{"formula": "K2NaPbF8", "sg": "P2/m", "xc": "r2SCAN meta-GGA", "onset of opposite-spin states below the top of the valence band [eV]": 0.06, "CBM offset between the two spin channels [eV]": 1.70}
{"formula": "V(SO4)F", "sg": "P-1", "xc": "r²SCAN+U", "onset of opposite-spin states below the top of the valence band [eV]": 1.77, "CBM offset between the two spin channels [eV]": 1.27}
{"formula": "K2Li2US4", "sg": "C2/m", "xc": "r2SCAN meta-GGA", "onset of opposite-spin states below the top of the valence band [eV]": 1.73, "CBM offset between the two spin channels [eV]": 0.83}
{"formula": "ZnCr2PaO8", "sg": "F222", "xc": "r²SCAN+U", "onset of opposite-spin states below the top of the valence band [eV]": 1.85, "CBM offset between the two spin channels [eV]": 0.80}
{"formula": "NaUCl6", "sg": "C2/m", "xc": "r²SCAN+rVV10", "onset of opposite-spin states below the top of the valence band [eV]": 1.04, "CBM offset between the two spin channels [eV]": 0.28}
{"formula": "PuTa2O7", "sg": "C2/m", "xc": "r²SCAN+U", "onset of opposite-spin states below the top of the valence band [eV]": 0.08, "CBM offset between the two spin channels [eV]": 1.02}
{"formula": "GdY15O24", "sg": "C2", "xc": "r2SCAN meta-GGA", "onset of opposite-spin states below the top of the valence band [eV]": 0.10, "CBM offset between the two spin channels [eV]": 0.03}
{"formula": "C8H20Cl4MoO2", "sg": "P21/c", "xc": "r²SCAN+rVV10", "onset of opposite-spin states below the top of the valence band [eV]": 1.33, "CBM offset between the two spin channels [eV]": 0.88}
{"formula": "BaWF7", "sg": "P2_1/c", "xc": "r²SCAN+U", "onset of opposite-spin states below the top of the valence band [eV]": 1.31, "CBM offset between the two spin channels [eV]": 0.48}
{"formula": "Fr3EuF6", "sg": "R-3m", "xc": "r2SCAN meta-GGA", "onset of opposite-spin states below the top of the valence band [eV]": 1.69, "CBM offset between the two spin channels [eV]": 3.27}
{"formula": "Cs3Rb2PuF9", "sg": "P-3m1", "xc": "r²SCAN+U", "onset of opposite-spin states below the top of the valence band [eV]": 0.39, "CBM offset between the two spin channels [eV]": 0.97}
{"formula": "NiFe3Sn2(PO4)6", "sg": "R3", "xc": "r²SCAN+U", "onset of opposite-spin states below the top of the valence band [eV]": 1.64, "CBM offset between the two spin channels [eV]": 0.18}
{"formula": "paramontroseite VO2", "sg": "Pnma", "xc": "r²SCAN+U", "onset of opposite-spin states below the top of the valence band [eV]": 1.33, "CBM offset between the two spin channels [eV]": 0.83}
{"formula": "Ba4NpSe6", "sg": "R-3c", "xc": "r²SCAN+rVV10", "onset of opposite-spin states below the top of the valence band [eV]": 0.40, "CBM offset between the two spin channels [eV]": 0.74}